Zr(0001)/SrMg2As2(0001) interface by r²SCAN+rVV10 => shortest distance across 2.88 Å, interface dipole 1.97 eV
Ru(10-10)/Sr3Sn2O7(100) interface by r²SCAN+rVV10 => shortest distance across 2.10 Å, interface dipole 3.33 eV
Pt(100)/SnSe(010) [Cmcm] interface by r²SCAN+rVV10 => shortest distance across 2.51 Å, interface dipole 1.76 eV
Ti2AlC(0001)/CaZrO3(100) interface by r²SCAN+rVV10 => shortest distance across 2.03 Å, interface dipole 2.24 eV
Pm-3m Sr3SnO(111) on P63/mmc MoTe2(0001) by r²SCAN+rVV10 => shortest distance across 3.44 Å, interface dipole -1.20 eV
tetragonal MoO2(101)/ZrCl2(0001) interface by r²SCAN+rVV10 => shortest distance across 2.99 Å, interface dipole 0.34 eV
P63/mcm Hf5Ge3(10-10) on I4mm Pb2ZrTiO6(100) [perovskite (110)] by r²SCAN+rVV10 => shortest distance across 2.10 Å, interface dipole 0.82 eV
P4/nmm NdSF(001) on F-43m SiC(100) by r²SCAN+rVV10 => shortest distance across 1.80 Å
TiIr3(110)/LaRhO3(100) interface by r²SCAN+rVV10 => shortest distance across 1.81 Å, interface dipole -0.21 eV
P6/mmm TaB2(0001) on P-3m1 Li2CeP2(0001) by r²SCAN+rVV10 => shortest distance across 2.48 Å, interface dipole 2.08 eV
Fm-3m Pt(100) on Pnma GeS(100) by r²SCAN+rVV10 => shortest distance across 2.32 Å, interface dipole 1.62 eV
SrPd5(10-10)/InP(110) interface by r²SCAN+rVV10 => shortest distance across 2.21 Å, interface dipole 0.784 eV
Ru2B3(10-10)/MgF2(110) interface by r²SCAN+rVV10 => shortest distance across 1.58 Å, interface dipole 0.79 eV
Ni3Se2(01-12)/SrTa4O11(10-12) interface by r²SCAN+rVV10 => shortest distance across 1.89 Å, interface dipole -0.825 eV
P6/mmm MgB2(0001) on C2/c ZrMo2O8(001), fit 2 by r²SCAN+rVV10 => shortest distance across 1.93 Å, interface dipole -0.686 eV
TiN(100)/Sb2Te3(0001) interface by r²SCAN+rVV10 => shortest distance across 3.06 Å, interface dipole -1.31 eV